First-principles data

GGA-PBEsol predicts that Zr2Ag2Si3Ge (P-4m2) has a unit cell volume of 134.5 Å³ and a number of formula units Z of 1.
MACE-MPA-0 (machine-learned potential) predicts that ilmenite-type ZnTiO3 has a unit cell volume (hexagonal axes) of 321.9 Å³, a number of formula units Z of 6 and a volume per atom of 10.73 Å³.
GGA-PBEsol predicts that full-Heusler VFe2Si has a unit cell volume (16 atoms) of 171.9 Å³.
DFT-LDA gives InGaSe2 (P3m1) a unit cell volume of 203.2 Å³ and a number of atoms in the cell of 8.
PET-OMat-S+D3(BJ) (machine-learned potential) gives B2AsSb (P3m1) a unit cell volume (Z = 1) of 63.07 Å³.
DFT-LDA predicts that WRu2Ir (Cmcm) has a unit cell volume of 220.3 Å³ and a number of atoms in the cell of 16.
PET-MAD-S 1.6 (machine-learned potential) gives Ag3NbS4 (P-43m) a unit cell volume of 225.7 Å³ and a number of formula units Z of 1.
PBEsol0 predicts that Sc2In2GaN5 (R-3m) has a unit cell volume (hexagonal axes) of 333.4 Å³ and a number of formula units Z of 3.
r2SCAN meta-GGA gives Ba4Ca4Ga3Sn (P1) a unit cell volume of 443.8 Å³ and a number of atoms in the cell of 12.
r²SCAN+rVV10 gives CsAgCu2Br4 (I222) a unit cell volume of 498.6 Å³ and a number of formula units Z of 2.
r2SCAN meta-GGA gives Au4Ga3Bi3 (P3m1) a unit cell volume of 234.9 Å³ and a number of formula units Z of 1.
PET-MAD-S 1.6 (machine-learned potential) gives Pd6Zn2B (Fm-3m) a unit cell volume (36 atoms) of 506.3 Å³.
r²SCAN+rVV10 gives Na6HSe2F (Fm-3m) a unit cell volume (Z = 4) of 712.0 Å³.
r2SCAN meta-GGA gives LiSbO3 (Pnma) a unit cell volume of 204.4 Å³ and a number of formula units Z of 4.
r2SCAN meta-GGA predicts that Mo6PtIr (Pm-3) has a unit cell volume (8 atoms) of 123.3 Å³ and a volume per atom of 15.41 Å³.
GGA-PBEsol predicts that Sn5Cd2Se3Te4 (Imm2) has a unit cell volume (28 atoms) of 782.3 Å³.
r2SCAN meta-GGA predicts that GdTeI (Pmmn) has a unit cell volume (6 atoms) of 247.2 Å³ and a volume per atom of 41.20 Å³.
r2SCAN meta-GGA predicts that LiTlTeO3 (R3m) has a unit cell volume (hexagonal axes, 18 atoms) of 329.0 Å³.
rev-vdW-DF2 predicts that SrInP (P4/nmm) has a unit cell volume of 171.4 Å³ and a number of atoms in the cell of 6.
GGA-PBEsol predicts that eta-Mo4Co2C has a unit cell volume (112 atoms) of 1390 Å³.
r2SCAN meta-GGA gives Ti (Ibam) a unit cell volume (12 atoms) of 207.5 Å³ and a volume per atom of 17.29 Å³.
r²SCAN+rVV10 predicts that NbAsPCl13 (Cmc2_1) has a unit cell volume of 1773 Å³, a number of atoms in the cell of 64 and a volume per atom of 27.70 Å³.
GGA-PBEsol predicts that Ca4O3F2 (C2/m) has a unit cell volume of 270.8 Å³ and a number of formula units Z of 2.
r2SCAN meta-GGA predicts that CdCrO4 (I4_1/a) has a unit cell volume (24 atoms) of 282.0 Å³.
r2SCAN meta-GGA gives Ba4Pt9In13 (P-6m2) a unit cell volume of 610.7 Å³ and a number of atoms in the cell of 26.
SG4 predicts that YPtAuAg (F222) has a unit cell volume of 289.2 Å³ and a number of atoms in the cell of 16.
r²SCAN+U predicts that V12O29 (C2/m) has a unit cell volume of 997.1 Å³ and a number of atoms in the cell of 82.
HSE06 hybrid DFT gives Co2Fe7 (P-31m) (remark: doubtful: the cells may be in different spin or electronic states, so their differences needn't come from the stated change) a unit cell volume of 90.47 Å³, a number of atoms in the cell of 9 and a volume per atom of 10.05 Å³.
r2SCAN meta-GGA predicts that Hf2TiO6 (P4_2/mnm) has a unit cell volume (18 atoms) of 212.6 Å³.
GGA-PBEsol gives Ag2S (Cmcm) a unit cell volume of 232.4 Å³ and a number of atoms in the cell of 12.
PET-OMAD-S+D3(BJ) (machine-learned potential) predicts that YScN2 (I4_1/amd) has a unit cell volume (16 atoms) of 199.2 Å³.
mBEEF gives Ag2Sb2Se3S3 (Cm) a unit cell volume of 483.6 Å³ and a number of formula units Z of 2.